Calculations on holes in CuPN2 [I-42d] with PBEsol on HSE06 bands + spin-orbit coupling (remark: The mobility isn't shown to be converged with the carriers' mesh of wavevectors) yield an a-axis conductivity mass at room temperature of 2.5 m_e and a c-axis conductivity mass at room temperature of 3.9 m_e.